LaAuAl in I41md / r²SCAN / magnetic moment per formula unit 0.00 μB
triclinic NaHF(BF$_4$) in P$\bar{1}$ / r²SCAN / magnetic moment per formula unit 0.00 μB
Cs2LiPS4 in C2 / r²SCAN / magnetic moment per formula unit 0.00 μB
orthorhombic Fe$_3$CoPt$_3$Ni$_5$ in Pmmm / GGA-PBEsol (remark: another spin order may be lower) / magnetic moment per formula unit 14.99 μB
orthorhombic La$_5$P$_3$Te in Cmcm / HSE / magnetic moment per formula unit 0.81 μB
rhombohedral Cu$_3$Zr$_8$N$_{12}$ in R$\bar{3}$m / r²SCAN (remark: the magnetic order is undecided) / magnetic moment per formula unit 0.90 μB
triclinic C$_{20}$H$_{22}$CuN$_4$O$_8$ in P$\bar{1}$ / r²SCAN+rVV10 / magnetic moment per formula unit 1.00 μB
triclinic NaH$_2$IO$_5$ in P$\bar{1}$ / r²SCAN+rVV10 / magnetic moment per formula unit 0.00 μB
rhombohedral TiCrCo$_2$Sb$_2$ in R3m / GGA-PBE (remark: doubtful; another spin order may be lower) / magnetic moment per formula unit 2.00 μB
monoclinic La$_2$LuZr$_4$S$_{10}$ in Cm / r²SCAN / magnetic moment per formula unit 0.00 μB
rhombohedral V$_2$Te$_3$ in R$\bar{3}$ / HSE (remark: another spin order may be lower) / magnetic moment per formula unit 4.20 μB
tetragonal LiPd$_2$Al in I4/mmm / r²SCAN / magnetic moment per formula unit 0.00 μB
rock-salt SnSb in Fm-3m / vdW-DF-cx / magnetic moment per formula unit 0.00 μB
orthorhombic RbCrOF$_3$ in Pbam / PBE+U / magnetic moment per formula unit 0.00 μB
Cs3PbF5 in Pm / r²SCAN / magnetic moment per formula unit 0.00 μB
AlW2O6 in P-1 / r²SCAN / magnetic moment per formula unit 0.00 μB